DFT results

| crystal | symmetry | functional | relative permittivity εr (static, AMSET input) | effective PO phonon energy ħω_PO [meV] |
|---|---|---|---|---|
| LiGaO2 | Pna21, #33 | phonons at Γ and the response to a field (r2SCAN+rVV10) | 6.5 | 82 |